## Li4O6OsTi (space group C2)
r2SCAN results
E_f: -2.24 eV per atom